MnIrGa2 (I4/mmm); PBEsol; magnetic moment 0.00 μB/formula unit
NaAlSe2 (I4/mcm, tetragonal); HSEsol; net magnetic moment per formula unit 0.00 μB
Ca2RuSi2 (C2/m); r2SCAN; magnetic moment 0.00 μB/formula unit
Lu6FeV5O24 (I-4m2, tetragonal); r2SCAN+U (remark: the magnetic order is undecided); net moment 3.00 μB/formula unit
Li4Rh9Zn3Ga2 (P-3m1, trigonal); r2SCAN; total spin moment 0.00 μB/formula unit
Cr2GeC MAX phase (P63/mmc, hexagonal); PBE+D3 (remark: in its own antiferromagnetic order); total magnetic moment 0.00 μB/formula unit
Ti3VC4 (Pm-3m, cubic); r2SCAN; net moment 0.00 μB per formula unit
In3Ga2Cl7 (R3, rhombohedral); optB86b-vdW; magnetic moment 0.00 μB/formula unit